Within r2SCAN with HSE06 band edges, Si_Al in α-Al₂O₃ is found to have a no. of unpaired e⁻ (charge +1) of 0.00, a no. of unpaired e⁻ (charge 0) of 1 and a no. of unpaired e⁻ (charge -1) of 0.00. Within r2SCAN with HSE06 band edges, V_O in ordered Hf₀.₇₅Ti₀.₂₅O₂ (P-1, triclinic) (Wyckoff position 2i (0.43, 0.66, 0.92)) (remark: further charges may be stable) is found to have a no. of unpaired e⁻ (charge +2) of 0.00 and a no. of unpaired e⁻ (charge +1) of 1. Within r2SCAN with HSE06 band edges, O_N in beta-SrCN₂ (R-3m, rhombohedral) is found to have a no. of unpaired e⁻ (charge +1) of 0.00, a no. of unpaired e⁻ (charge 0) of 1 and a no. of unpaired e⁻ (charge -1) of 0.00. Within r2SCAN with HSE06 band edges, Be_B in Ba₂MgB₆O₁₂ (R-3, rhombohedral) (remark: further charges may be stable) is found to have a no. of unpaired e⁻ (charge 0) of 1 and a no. of unpaired e⁻ (charge -1) of 0.00. Within r2SCAN with HSE06 band edges, Nᵢ in SrMg₂N₂ (P-3m1, trigonal) is found to have a no. of unpaired e⁻ (charge +2) of 1, a no. of unpaired e⁻ (charge 0) of 1 and a no. of unpaired e⁻ (charge -1) of 0.00. Mg vacancy in Mg2HfO4 (C2/m) was studied in r2SCAN with HSE06 band edges, where its no. of unpaired e⁻ (charge -1) equals 1 and its no. of unpaired e⁻ (charge -2) equals 0.00. N_O in NaPr(SeO₄)₂ (P-1, triclinic) (Wyckoff position 2i (0.27, 0.8, 0.98)) was studied in r2SCAN with HSE06 band edges (remark: further charges may be stable), where its no. of unpaired e⁻ (charge +3) equals 0.00, its no. of unpaired e⁻ (charge +1) equals 0.00, its no. of unpaired e⁻ (charge 0) equals 1 and its no. of unpaired e⁻ (charge -1) equals 0.00. Within r2SCAN with HSE06 band edges, N_O in hexagonal InGaO₃ (on the 2b lattice site at 0, 0, 0.25) is found to have a no. of unpaired e⁻ (charge +3) of 2, a no. of unpaired e⁻ (charge +2) of 1, a no. of unpaired e⁻ (charge +1) of 0.00, a no. of unpaired e⁻ (charge 0) of 1 and a no. of unpaired e⁻ (charge -1) of 0.00. Oᵢ in La₂O₂(SO₄) (C2/c, monoclinic) was studied in r2SCAN with HSE06 band edges, where its no. of unpaired e⁻ (charge +2) equals 0.00, its no. of unpaired e⁻ (charge +1) equals 1, its no. of unpaired e⁻ (charge 0) equals 0.00, its no. of unpaired e⁻ (charge -1) equals 1 and its no. of unpaired e⁻ (charge -2) equals 0.00. Within r2SCAN with HSE06 band edges, Al_Ge in SrGeO₃ (P-1, triclinic) (Wyckoff position 2i (0.24, 0.2, 0.86)) is found to have a no. of unpaired e⁻ (charge +1) of 0.00, a no. of unpaired e⁻ (charge 0) of 1 and a no. of unpaired e⁻ (charge -1) of 0.00. N on O's site in LiTlHPO3 (C2) (site 4c at 0.15 0.56 0.59) was studied in r2SCAN+rVV10 with HSE06 band edges (remark: further charges may be stable), where its no. of unpaired e⁻ (charge +1) equals 0.00, its no. of unpaired e⁻ (charge 0) equals 1 and its no. of unpaired e⁻ (charge -1) equals 0.00. Within r2SCAN+rVV10 with HSE06 band edges, V_Hg in ordered Hg₀.₂₅Cd₀.₇₅Te (P-4m2, tetragonal) is found to have a no. of unpaired e⁻ (charge 0) of 0.00, a no. of unpaired e⁻ (charge -1) of 1 and a no. of unpaired e⁻ (charge -2) of 0.00. Se vacancy in BaCuSeF (P4/nmm) was studied in r2SCAN with HSE06 band edges, where its no. of unpaired e⁻ (charge +2) equals 0.00, its no. of unpaired e⁻ (charge 0) equals 0.00, its no. of unpaired e⁻ (charge -1) equals 1 and its no. of unpaired e⁻ (charge -2) equals 0.00. Within r2SCAN with HSE06 band edges, C_N in Ca₄GeN₄ (P2₁/c, monoclinic) (4e site (0.4, 0.52, 0.61)) (remark: further charges may be stable) is found to have a no. of unpaired e⁻ (charge +3) of 0.00, a no. of unpaired e⁻ (charge +2) of 1, a no. of unpaired e⁻ (charge +1) of 0.00 and a no. of unpaired e⁻ (charge -1) of 0.00. Within r2SCAN+rVV10 with HSE06 band edges, Fe_Mo in 3R-MoSe₂ (R3m, rhombohedral) is found to have a no. of unpaired e⁻ (charge +1) of 1, a no. of unpaired e⁻ (charge 0) of 2, a no. of unpaired e⁻ (charge -1) of 3, a no. of unpaired e⁻ (charge -2) of 4 and a no. of unpaired e⁻ (charge -3) of 5. Within r2SCAN+rVV10 with HSE06 band edges, Si on B's site in Tl3BSe3 (P21/m) is found to have a no. of unpaired e⁻ (charge +1) of 0.00, a no. of unpaired e⁻ (charge 0) of 1 and a no. of unpaired e⁻ (charge -1) of 0.00.